DFT results

Cd4MnRh2 (P4/mmm, #123), on the lattice of MnRh2Ga4 by r2SCAN → compression modulus 275 GPa
Sc2MgGa9 (P4/mmm) by r2SCAN → compression modulus 74 GPa